{"formula": "AuCu3-type LaPd3", "xc": "r2SCAN+rVV10", "volume of the unit cell [Å³]": 73.29, "number of formula units Z": 1}
{"formula": "rhombohedral LaRhO3 (lanthanum rhodate)", "sg": "R-3c", "xc": "DFT (r2SCAN)", "volume of the unit cell (hexagonal axes, 30 atoms) [Å³]": 371.7}
{"formula": "cubic MgSiF6 (magnesium hexafluorosilicate)", "sg": "Fm-3m", "xc": "hybrid DFT (HSE06)", "volume of the unit cell (32 atoms) [Å³]": 393.7}
{"formula": "SrCa3As2", "sg": "Immm", "xc": "SCAN+rVV10", "volume of the unit cell (12 atoms) [Å³]": 340.4}
{"formula": "tetragonal YInN2", "sg": "P4/mmm", "xc": "PET-OMat-S (machine-learned potential)", "volume of the unit cell (Z = 1) [Å³]": 56.13}
{"formula": "cubic IrAl", "sg": "P213", "xc": "DFT (r2SCAN)", "volume of the unit cell (Z = 4) [Å³]": 112.0}
{"formula": "tetragonal TiNbSe", "sg": "P4/nmm", "xc": "rev-vdW-DF2", "volume of the unit cell [Å³]": 109.7, "number of formula units Z": 2}
{"formula": "orthorhombic Li2Ba2AsBi", "sg": "Amm2", "xc": "DFT-PBEsol", "volume of the unit cell (Z = 8) [Å³]": 1404}
{"formula": "In3GaP2As2", "sg": "Cm", "xc": "DFT-PBE", "volume of the unit cell (16 atoms) [Å³]": 423.4}
{"formula": "B3 magnesium selenide", "xc": "PET-OMat-S (machine-learned potential)", "volume of the unit cell (8 atoms) [Å³]": 215.9}
{"formula": "trigonal Ta2CN", "sg": "P-3m1", "xc": "hybrid DFT (HSE06)", "volume of the unit cell [Å³]": 89.00, "number of formula units Z": 2}
{"formula": "FeCo2S4", "sg": "C2/m", "xc": "hybrid DFT (HSE06)", "remark": "doubtful: the cell isn't fully relaxed", "volume of the unit cell [Å³]": 217.7, "number of formula units Z": 2}